DFT results

Compound; Symmetry; System; Method; Result
Y4N2S3; C2/m, No. 12; at 300 kelvin; r²SCAN; "median group velocity vg of the heat carriers in the most thermally resistive direction 2.1 km/s; median heat-carrier lifetime in the least thermally conductive direction 18 ps"
CdAl4As4Se; R3m, No. 160; at 300 kelvin; r²SCAN; "median group speed of heat-carrying modes in the direction of best heat conduction 1.9 km/s; median τph (heat carriers, highest-κ direction) 34 ps"
scandium oxide chloride; Pmmn, No. 59; at 300 kelvin; r2SCAN+rVV10; "median group velocity vg of the heat carriers in the most thermally resistive direction 1.8 km/s; median heat-carrier lifetime in the least thermally conductive direction 35 ps"
GaTeS3; P21/c, No. 14; at 300 kelvin; r2SCAN+rVV10; "median group speed of heat-carrying modes in the direction of best heat conduction 1.2 km/s; median τph (heat carriers, highest-κ direction) 6.4 ps"
Si2Se; Cmcm; at 300 K; r2SCAN+rVV10; "median group speed of heat-carrying modes in the direction of best heat conduction 2.9 km/s; median τph (heat carriers, highest-κ direction) 21 ps"
Cu2MoSe4; I-42m, No. 121; at 600 kelvin; r2SCAN+rVV10; "median group velocity vg of the heat carriers in the most thermally resistive direction 1.2 km/s; median heat-carrier lifetime in the least thermally conductive direction 22 ps"
lithium copper pyrophosphate; C2/c, No. 15; at 300 kelvin; r²SCAN; median vg of heat-carrying phonons 2.7 km/s
MnFe2Sb2(PO4)6; R-3, No. 148; at 300 kelvin; r2SCAN+U; median vg of heat-carrying phonons 2.2 km/s
PbAlIO6; P312, No. 149; at 600 kelvin; r²SCAN; "median group speed of heat-carrying modes in the direction of best heat conduction 1.9 km/s; median τph (heat carriers, highest-κ direction) 2.1 ps"
copper(I) tetrathiomolybdate; P-42m, No. 111; at 300 kelvin; r2SCAN+rVV10; "median group speed of heat-carrying modes in the direction of best heat conduction 2.2 km/s; median τph (heat carriers, highest-κ direction) 16 ps"
YWN3; Cmcm, No. 63; at 600 kelvin; r²SCAN; "median group velocity vg of the heat carriers in the most thermally resistive direction 2.2 km/s; median heat-carrier lifetime in the least thermally conductive direction 9.3 ps"
CoMn2O6; C2/m; at 300 K; r2SCAN+U+rVV10; "median group velocity vg of the heat carriers in the most thermally resistive direction 1.6 km/s; median heat-carrier lifetime in the least thermally conductive direction 41 ps"
antimony selenide iodide; Pnma, No. 62; at 300 kelvin; r2SCAN+rVV10; "median group velocity vg of the heat carriers in the most thermally resistive direction 0.87 km/s; median heat-carrier lifetime in the least thermally conductive direction 15 ps"
Si2Te; Cmcm, No. 63; at 300 kelvin; r2SCAN+rVV10; "median group speed of heat-carrying modes in the direction of best heat conduction 2.4 km/s; median τph (heat carriers, highest-κ direction) 8.9 ps"
Mg2OS; Pmmn, No. 59; at 600 kelvin; r²SCAN; "median group velocity vg of the heat carriers in the most thermally resistive direction 3.2 km/s; median heat-carrier lifetime in the least thermally conductive direction 2.4 ps"
LaBiO2Te; I4mm; at 300 K; r²SCAN; "median group speed of heat-carrying modes in the direction of best heat conduction 1.4 km/s; median τph (heat carriers, highest-κ direction) 2.3 ps"
AuSbTe; C2/c, No. 15; at 600 kelvin; r2SCAN+rVV10; "median group speed of heat-carrying modes in the direction of best heat conduction 1.1 km/s; median τph (heat carriers, highest-κ direction) 12 ps"
MoTeS; R3m, No. 160; at 600 kelvin; r2SCAN+rVV10; "median group velocity vg of the heat carriers in the most thermally resistive direction 1.5 km/s; median heat-carrier lifetime in the least thermally conductive direction 47 ps"
tantalum(III) nitride; P-62m, No. 189; at 600 kelvin; r²SCAN; "median group velocity vg of the heat carriers in the most thermally resistive direction 1.6 km/s; median heat-carrier lifetime in the least thermally conductive direction 55 ps"
Mg4P6ON12; I-43m, No. 217; at 600 kelvin; r²SCAN; median vg of heat-carrying phonons 4.9 km/s
rucklidgeite (PbBi2Te4); -; at 300 kelvin; r2SCAN+rVV10; "median group speed of heat-carrying modes in the direction of best heat conduction 0.89 km/s; median τph (heat carriers, highest-κ direction) 14 ps"
CF-type calcium monoaluminate; -; at 300 kelvin; r²SCAN; "median group velocity vg of the heat carriers in the most thermally resistive direction 4.5 km/s; median heat-carrier lifetime in the least thermally conductive direction 5.8 ps"
Ba2VN3; Cmce, No. 64; at 300 kelvin; r²SCAN; "median group velocity vg of the heat carriers in the most thermally resistive direction 1.8 km/s; median heat-carrier lifetime in the least thermally conductive direction 12 ps"
AuF; Pnma; at 600 K; r2SCAN+rVV10; "median group velocity vg of the heat carriers in the most thermally resistive direction 0.75 km/s; median heat-carrier lifetime in the least thermally conductive direction 4.3 ps"
RhSeF; P3m1, No. 156; at 600 kelvin; r2SCAN+rVV10; "median group speed of heat-carrying modes in the direction of best heat conduction 2.4 km/s; median τph (heat carriers, highest-κ direction) 5.4 ps"
Th3P4-type trihafnium tetranitride; -; at 300 kelvin; r²SCAN; median vg of heat-carrying phonons 2.0 km/s
tetragonal spinel Cu2GeO4; -; at 600 kelvin; r²SCAN; "median group speed of heat-carrying modes in the direction of best heat conduction 2.8 km/s; median τph (heat carriers, highest-κ direction) 7.5 ps"
Sr3CaMn2O5S2; I-4m2; at 300 K; r²SCAN; "median group velocity vg of the heat carriers in the most thermally resistive direction 2.6 km/s; median heat-carrier lifetime in the least thermally conductive direction 34 ps"
FeTaTe3; P21/m, No. 11; at 300 kelvin; r2SCAN+rVV10; "median group speed of heat-carrying modes in the direction of best heat conduction 1.3 km/s; median τph (heat carriers, highest-κ direction) 19 ps"
SrYCuS3; Pnma, No. 62; at 300 kelvin; r²SCAN; "median group velocity vg of the heat carriers in the most thermally resistive direction 2.0 km/s; median heat-carrier lifetime in the least thermally conductive direction 13 ps"
AgSbS; Pnma; at 300 K; r2SCAN+rVV10; "median group speed of heat-carrying modes in the direction of best heat conduction 1.3 km/s; median τph (heat carriers, highest-κ direction) 2.8 ps"
Na3Gd(CO3)3; Ama2, No. 40; at 300 kelvin; r²SCAN; median vg of heat-carrying phonons 2.7 km/s